r²SCAN run on tetragonal YZrSb in P4/nmm, tetragonal finished: cell volume = 153.1 Å³, number of formula units Z = 2
LAK run on Hf2ZrTiO8 in P-42m finished: cell volume (12 atoms) = 131.7 Å³
HSEsol run on orthorhombic silver selenate in Fddd, orthorhombic finished: cell volume (Z = 8) = 810.3 Å³, volume per atom = 14.47 Å³
HSE run on cubic selenium in Pm-3m, cubic finished: cell volume = 21.78 Å³, number of atoms in the cell = 1
vdW-DF2 run on trigonal Ti4SeTe7 in P3m1, trigonal finished: cell volume = 377.8 Å³, number of atoms in the cell = 12
r²SCAN+rVV10 run on monoclinic TaNbO3F4 in P21, monoclinic finished: cell volume (18 atoms) = 230.0 Å³
r²SCAN run on cubic rhodium ditelluride in Fm-3m, cubic finished: cell volume = 287.3 Å³, number of atoms in the cell = 12, volume per atom = 23.94 Å³
bond-order (force field) run on orthorhombic Cd3SeTe2 in Imm2, orthorhombic finished: cell volume = 380.6 Å³, number of atoms in the cell = 12
r²SCAN run on rhombohedral La2CoSi in R3m, rhombohedral finished: cell volume (hexagonal axes, 12 atoms) = 335.5 Å³
mBEEF run on Sc2SbSe in R-3m finished: cell volume (hexagonal axes, Z = 3) = 274.3 Å³, volume per atom = 22.86 Å³
r²SCAN run on tetragonal NaPaN2 in I41/amd, tetragonal finished: cell volume = 237.9 Å³, number of atoms in the cell = 16, volume per atom = 14.87 Å³
r²SCAN+U run on NiMnP2O7 in C2 finished: cell volume (22 atoms) = 240.9 Å³
MACE-MPA-0+D3(BJ) (machine-learned potential) run on cubic potassium hexabromoselenate in Fm-3m, cubic finished: cell volume (Z = 4) = 1159 Å³
HSE12s run on orthorhombic Co3Fe3Cu2 in Cmmm, orthorhombic (remark: doubtful: the cell isn't fully relaxed) finished: cell volume (16 atoms) = 205.9 Å³, volume per atom = 12.87 Å³
r²SCAN run on Y2ZrIr4Ge3 in P-4m2 finished: cell volume = 184.9 Å³, number of formula units Z = 1
rVV10 run on C2N2O6S2 in C2/c finished: cell volume = 621.3 Å³, number of formula units Z = 4